DFT results

| Formula | Space group | System | Theory | Remark | Computed band gap [eV] |
|---|---|---|---|---|---|
| Al<sub>5</sub>Zn<sub>2</sub>Ba (100) | Immm, no. 71 | 8.5 Å film | HSE06 | - | 0.00 |
| D03 AlCu<sub>3</sub> | - | +0.75% uniaxial strain along [111] | PBEsol | - | 0.00 |
| CdI2-type NiO<sub>2</sub> | - | +0.8% uniaxial strain along [1-100] | PBEsol+DMFT | - | 1.11 |
| YNaO<sub>2</sub> | P6<sub>3</sub>/mmc, no. 194 | at 10 GPa | r2SCANh | - | 5.70 |
| Hg6S3SeTe2 | C2/m | on the lattice of Pb6S3SeTe2 | LDA | doubtful: a control may not isolate what it is meant to, or may not be quite as described | 0.00 |
| UEuSr<sub>2</sub>O<sub>6</sub> | P2<sub>1</sub>/c, no. 14 | - | HSE06 | - | 1.55 |
| CeRbBr<sub>5</sub> | C2/c, no. 15 | - | HSE06 | - | 2.30 |
| Zr4PtCu | I422 | -1% biaxial strain in the (100) plane | WC | - | 0.00 |